compound, space group, functional, remark, result
Ba₂Sb, "Fm3̄m, No. 225", GGA-PBEsol, -, unit-cell volume (Z = 4) 534.3 Å³
RhPd₁₅Cu₄, "P4/mmm, No. 123", r2SCAN meta-GGA, -, volume of the unit cell 285.4 Å³; number of atoms in the cell 20
Sr3Pd2Cd2, Immm, GGA-PBEsol, doubtful: it relaxed to a cell whose proportions differ from the given one's by over 8%, cell volume V 391.4 Å³; number of atoms in the cell 14; volume per atom 27.96 Å³
TaNbP2, P-6m2, PET-OMat-S (machine-learned potential), -, volume of the unit cell 64.29 Å³; number of atoms in the cell 4; volume per atom 16.07 Å³
Ti₇C₂N₅, "C2/m, No. 12", RPBE, -, volume of the conventional unit cell (Z = 2) 279.1 Å³
Al3W2V, P4/mmm, r2SCAN meta-GGA, -, volume of the unit cell 89.10 Å³; number of formula units Z 1
MgPb₃S₂SeTe, "I4mm, No. 107", r2SCAN meta-GGA, -, unit cell volume 904.5 Å³; number of atoms in the cell 32
CaTe₂O₅, "C2/c, No. 15", GGA-PBEsol, -, cell volume (Z = 4) 521.0 Å³; volume per atom 16.28 Å³
C6H12S2, P-1, HSE06+D3, -, unit cell volume 407.4 Å³; number of atoms in the cell 40
Cd5SeS4, I4/m, r2SCAN meta-GGA, -, cell volume V 416.2 Å³; number of atoms in the cell 20
Bi₂CdHfO₆, "R3, No. 146", HSE06 hybrid DFT, -, conventional cell volume (hexagonal axes) 549.0 Å³; number of atoms in the cell 30
YIrH5, Immm, r2SCAN meta-GGA, -, unit-cell volume 122.1 Å³; number of atoms in the cell 14
Pb₂Cd₂HgSe₅, "Cm, No. 8", r2SCAN meta-GGA, -, cell volume V 647.5 Å³; number of atoms in the cell 20
Cs₂IBr, "Fm3̄m, No. 225", WC, -, volume of the unit cell 667.7 Å³; number of formula units Z 4; volume per atom 41.73 Å³
tin selenide (SnSe), "P2₁3, No. 198", r2SCAN meta-GGA, -, unit-cell volume 229.4 Å³; number of formula units Z 4; volume per atom 28.68 Å³
KLiMgTe₂, "I4̄m2, No. 119", WC, -, unit-cell volume 302.0 Å³; number of atoms in the cell 10